Calculated properties

| formula | space group | case | functional | remark | calculated E_gap [eV] |
|---|---|---|---|---|---|
| cubic Cs₆OTe₂ | Fm3̄m, cubic | - | HSE06 | - | 2.57 |
| tetragonal PaTl₂RbF₈ | I4̄m2, tetragonal | - | HSE06 | - | 4.86 |
| Sc5Se8 | C2/m | - | r²SCAN+rVV10 | - | 0.00 |
| Cu2Ga2STe3 | C2 | - | DSH+SOC | - | 1.61 |
| orthorhombic FeMn₂B₄ | Pmmm, orthorhombic | - | r²SCAN | - | 0.00 |
| trigonal SnPb₅S₅Te | P3m1, trigonal | -1% biaxial strain in the (0001) plane | OFR2 | doubtful: the gap is so narrow that the bands may be crossed or inverted | 0.08 |
| trigonal Re₂CdBa₃O₉ | P3̄m1, trigonal | - | HSE06 | - | 1.25 |
| (010)-oriented monoclinic Bi₂AsS₂ surface | C2/m, monoclinic | 4.0 Å film | HISS | - | 1.79 |
| monoclinic PdAg₂TlBr₈ | P2/m, monoclinic | - | HSE06 | - | 0.00 |
| orthorhombic Mo₃TaTi₂ | Cmmm, orthorhombic | +2% uniaxial strain along [100] | HISS | - | 0.00 |
| tetragonal Co₂SrGe₂ | I4/mmm, tetragonal | - | BLYP | - | 0.00 |
| tetragonal BiTi₂ | I4/mmm, tetragonal | +1% biaxial strain in the (100) plane | HISS | - | 0.00 |